r²SCAN run on cubic Laves phase LuAl2 (space group Fd-3m) finished: conventional cell volume (24 atoms) = 457.0 Å³
GGA-PBE run on Cl₄Cs₂O₂Ru (space group No. 139) finished: unit-cell volume = 567.9 Å³, number of atoms in the cell = 18
vdW-DF-C09 run on C₂CaCdO₆ (space group No. 148) finished: cell volume (hexagonal axes, 30 atoms) = 352.3 Å³, volume per atom = 11.74 Å³
GGA-PBE run on Cu₆InSn (space group No. 123) finished: cell volume = 116.3 Å³, number of formula units Z = 1, volume per atom = 14.54 Å³
DFT-LDA run on Br₂Pb₂Te (space group No. 12) finished: volume of the conventional unit cell (10 atoms) = 322.0 Å³
r²SCAN run on AlBiInSb (space group No. 25) finished: volume of the conventional unit cell = 134.8 Å³, number of atoms in the cell = 4
r2SCAN+rVV10 run on sodium orthoniobate (space group No. 12) finished: unit cell volume = 763.5 Å³, number of formula units Z = 8, volume per atom = 11.93 Å³
SevenNet-0 (machine-learned potential) run on ScSrTe₄Y (space group No. 10) finished: unit cell volume (7 atoms) = 257.0 Å³
r²SCAN run on Fe₃Mg₂Mn (space group No. 166) finished: unit-cell volume (hexagonal axes) = 267.3 Å³, number of formula units Z = 3, volume per atom = 14.85 Å³
PBE+U run on TlMnBO3 (space group P63/mmc) finished: unit cell volume (Z = 2) = 154.6 Å³
r²SCAN run on Na2NiSiO4 (space group P2/m) finished: conventional cell volume (8 atoms) = 76.08 Å³, volume per atom = 9.510 Å³
r2SCAN+U run on Ba₂O₈V₃ (space group No. 32) finished: unit cell volume (Z = 2) = 404.6 Å³
HISS run on Fe₂LaSi₂ (space group No. 139) finished: unit cell volume = 159.9 Å³, number of formula units Z = 2
SOGGA run on Al₆BaRh (space group No. 123) finished: cell volume = 159.3 Å³, number of formula units Z = 1, volume per atom = 19.91 Å³
r2SCAN+rVV10 run on HgMg₂O₆Zn₃ (space group No. 156) finished: conventional cell volume = 149.5 Å³, number of formula units Z = 1
GGA-PBEsol run on tetragonal silicon disulfide (space group No. 122) finished: volume of the unit cell = 260.5 Å³, number of formula units Z = 4
GGA-PBEsol run on calcium carbide-II finished: unit cell volume = 186.5 Å³, number of atoms in the cell = 12
r²SCAN run on CoNb₅RhV (space group No. 25) finished: volume of the conventional unit cell (Z = 1) = 128.2 Å³
GGA-PBE run on hcp Cu (space group P63/mmc) finished: cell volume (2 atoms) = 23.76 Å³
r²SCAN run on Hf4Mo3Al5 (space group P-6m2) finished: volume of the conventional unit cell = 208.6 Å³, number of atoms in the cell = 12
HSEsol run on tungsten trioxide (space group No. 27) finished: volume of the unit cell (48 atoms) = 726.2 Å³
GGA-PBEsol run on dititanium carbide (space group No. 227) finished: volume of the conventional unit cell = 625.0 Å³, number of atoms in the cell = 48
GFN1-xTB (tight binding) run on Ag₇Cu (space group No. 12) finished: unit cell volume = 293.1 Å³, number of atoms in the cell = 16, volume per atom = 18.32 Å³
GGA-PBEsol run on BaPbSe₃ (space group No. 12) finished: unit cell volume (Z = 4) = 642.0 Å³, volume per atom = 32.10 Å³